Calculated properties

NiAg2Cu3 [P2/m, no. 10] / optB86b-vdW / formation energy per atom 0.12 eV/atom
HfZrS3 [C2/m] / r2SCAN / formation energy per atom -1.82 eV/atom
Ba6RhO2 [C2/m, no. 12] / r2SCAN+rVV10 / formation energy per atom -1.26 eV/atom
Cs5I4F [I4] / r2SCAN+rVV10 / formation energy per atom -1.94 eV/atom
CrPt2Cd [P4/mmm, no. 123] / PBEsol / formation energy per atom -0.29 eV/atom
YRuSi2 [P21/m] / r2SCAN / formation energy per atom -0.90 eV/atom
K2PbO2 [P-1, no. 2] / r2SCAN+rVV10 / formation energy per atom -1.44 eV/atom
Y3RhPd2In3 [P-62m, no. 189] / r2SCAN / formation energy per atom -0.87 eV/atom
Cu14GaSi [Amm2, no. 38] / r2SCAN / formation energy per atom -0.01 eV/atom
Pb(SH)2 [Pm, no. 6] / r2SCAN / formation energy per atom -0.32 eV/atom
InSbTe4 [P-1] / HSE06+D3 / formation energy per atom -0.10 eV/atom
NiPdB [Fdd2, no. 43] / r2SCAN / formation energy per atom -0.21 eV/atom
Fe4Ga3 [I4/mmm, no. 139] / r2SCAN+rVV10 / formation energy per atom -0.06 eV/atom
(C4N2S6F4)(AsF6)2 [P-1, no. 2] / r2SCAN+rVV10 / formation energy per atom -1.34 eV/atom
Sr2HfS4 [Pbam] / optPBE-vdW (remark: doubtful: it includes the strain energy of another functional's geometry) / formation energy per atom -2.11 eV/atom
Sc2TiO [Cmmm] / HSE06 / formation energy per atom -1.41 eV/atom